crystal & space group & method & result \\
\hline
Nb-Pd compound NbPd5 & Cmmm, No. 65 & DFT-r2SCAN & shear modulus μ 78.0 GPa; E-modulus 207 GPa; Poisson ratio 0.32; mass per unit volume 11.4 g/cc; hydrostatic bulk modulus 196 GPa; elastic anisotropy index Aᵁ 0.36 \\
SrLa2Sb5Se4S8 & P1 & DFT-r2SCAN & shear modulus μ 15 GPa; E-modulus 39 GPa \\